First-principles data

Task: estimate the DFT-PBE result for ZnEu<sub>2</sub>Se<sub>3</sub> (space group I4/mmm, #139).
Answer: unit cell volume (12 atoms) 320.5 Å³

Task: estimate the r2SCAN+rVV10 result for Cu3MoN4 (space group Pmn21).
Answer: volume of the conventional unit cell 176.6 Å³ and number of formula units Z 2

Task: estimate the MACE-MPA-0 (machine-learned potential) result for Ca4Pt (space group Pm-3m).
Answer: unit-cell volume (Z = 1) 184.7 Å³

Q: What does DFT-PBEsol give for TiZrMoHfO<sub>8</sub> (space group P2, #3)?
A: The volume of the unit cell is 155.7 Å³ and the number of formula units Z is 1.

Task: estimate the DFT-PBEsol result for Sn<sub>5</sub>RuSc (space group P4/mmm, #123).
Answer: volume of the unit cell (Z = 1) 156.6 Å³ and volume per atom 22.37 Å³

Q: What does DFT-PBEsol give for Zn<sub>3</sub>Cd<sub>3</sub>Se<sub>5</sub>Te (space group P3m1, #156)?
A: The unit cell volume (Z = 1) is 312.5 Å³ and the volume per atom is 26.04 Å³.

Task: estimate the SOGGA result for CuW<sub>2</sub>Ta<sub>3</sub> (space group P4/mmm, #123).
Answer: cell volume V 95.38 Å³ and number of formula units Z 1

Task: estimate the SevenNet-l3i5 (machine-learned potential) result for Zn<sub>8</sub>Mg<sub>2</sub>Se<sub>2</sub>Te<sub>3</sub>S<sub>5</sub> (space group Pm, #6).
Answer: unit cell volume (20 atoms) 484.4 Å³

Q: What does PBE0 give for Co<sub>3</sub>CeB<sub>2</sub> (space group P6/mmm, #191)?
A: The unit cell volume (6 atoms) is 69.54 Å³.

Task: estimate the optB86b-vdW result for IrHo (space group Pm-3m, #221).
Answer: unit cell volume 38.70 Å³ and number of atoms in the cell 2

Task: estimate the LDA+U result for AlNi<sub>2</sub>AgO<sub>4</sub> (space group I-42m, #121).
Answer: unit-cell volume (16 atoms) 176.3 Å³

Q: What does DFT-HSE06 give for Au<sub>4</sub>Zr (space group I4/m, #87)?
A: The cell volume V (Z = 2) is 179.6 Å³.

Task: estimate the BLYP+D3 result for Cd<sub>12</sub>S<sub>10</sub>TeSe (space group P1, #1).
Answer: cell volume (24 atoms) 640.5 Å³

Task: estimate the DFT-PBE result for RuTe<sub>2</sub> (ruthenium ditelluride) (space group Pa-3, #205).
Answer: cell volume V 270.1 Å³, number of atoms in the cell 12 and volume per atom 22.51 Å³

Task: estimate the DFT-r2SCAN result for Ga<sub>2</sub>Ir<sub>2</sub>Mn<sub>4</sub>C (space group P4/mmm, #123).
Answer: conventional cell volume 122.3 Å³ and number of formula units Z 1

Q: What does DFT-r2SCAN give for SrH<sub>2</sub> (strontium dihydride) (space group Fm-3m, #225)?
A: The cell volume V is 201.0 Å³, the number of formula units Z is 4 and the volume per atom is 16.75 Å³.

Task: estimate the HSEsol result for CoPt4 (space group I4/m).
Answer: unit cell volume 144.4 Å³ and number of atoms in the cell 10

Q: What does DFT-PBEsol give for α-silver gallate (space group R-3m, #166)?
A: The unit cell volume (hexagonal axes, 12 atoms) is 143.2 Å³.

Task: estimate the DFT-PBEsol result for IrZr<sub>6</sub>TeSe (space group P-62c, #190).
Answer: unit cell volume (Z = 2) 365.8 Å³

Task: estimate the DFT (LDA) result for Mg<sub>2</sub>Si<sub>2</sub>PSb<sub>3</sub> (space group C2, #5).
Answer: unit cell volume 427.8 Å³ and number of atoms in the cell 16

Task: estimate the DFT-PBEsol result for AgNiO<sub>2</sub> (space group P2/m, #10).
Answer: unit-cell volume 90.71 Å³ and number of formula units Z 2

Q: What does DFT-PBEsol give for rutile ruthenium oxide?
A: The unit cell volume is 61.72 Å³ and the number of atoms in the cell is 6.

Task: estimate the DFT-r2SCAN result for Sn<sub>3</sub>Rh<sub>3</sub>Fe<sub>2</sub>Hf<sub>3</sub> (space group Imm2, #44).
Answer: unit-cell volume (Z = 2) 384.1 Å³

Task: estimate the r2SCAN+rVV10 result for CuVO(PO4) (space group Cc).
Answer: unit cell volume (Z = 4) 349.8 Å³ and volume per atom 10.93 Å³

Task: estimate the r2SCAN+rVV10 result for GdSrNaCl<sub>6</sub> (space group P3, #143).
Answer: volume of the conventional unit cell (9 atoms) 208.9 Å³ and volume per atom 23.21 Å³

Q: What does DFT-r2SCAN give for Ba12V4O19 (space group C2/m)?
A: The volume of the conventional unit cell (70 atoms) is 1254 Å³.

Task: estimate the TPSS result for RbAuS2 (space group Cmcm).
Answer: unit cell volume (16 atoms) 577.1 Å³ and volume per atom 36.07 Å³

Task: estimate the PET-OMAD-S (machine-learned potential) result for ReTaSi<sub>4</sub> (space group C2/m, #12).
Answer: conventional cell volume 162.7 Å³, number of atoms in the cell 12 and volume per atom 13.56 Å³

Q: What does r2SCAN+U give for VBeF<sub>4</sub> (space group Cmcm, #63)?
A: The volume of the conventional unit cell (24 atoms) is 274.3 Å³.

Q: What does SevenNet-l3i5 (machine-learned potential) give for Lu2BiSbO8 (space group C2)?
A: The unit cell volume (24 atoms) is 302.4 Å³.

Task: estimate the DFT-r2SCAN result for Sn<sub>2</sub>PbCa<sub>3</sub> (space group P4/mmm, #123).
Answer: conventional cell volume (Z = 1) 169.9 Å³

Q: What does rVV10 give for FeBr<sub>4</sub> (space group Cmmm, #65)?
A: The volume of the conventional unit cell (Z = 2) is 259.5 Å³.